According to r2SCAN+rVV10, SnSe (100) (Pnma) with a MgF₂ (100) overlayer has a work of separation W_sep of 0.23 J/m², a shortest interatomic distance across the interface of 2.99 Å and an interface dipole barrier of -0.15 eV.
At the r2SCAN meta-GGA level, Ir₂Ti₃W (P4/mmm, No. 123) shows a 400–700 nm absorption cross section per volume of a sphere in water in the small-particle limit of 11 μm²/μm³ and a 700–1350 nm absorption cross section per volume of a sphere in water in the small-particle limit of 3.1 μm²/μm³.